Calculated properties

According to r2SCAN+rVV10, R-3m GeSb2Te4(0001) on I41/amd YVO4(100) has a work of separation of 0.313 J/m², a shortest distance across of 3.13 Å and an interface dipole of -0.227 eV.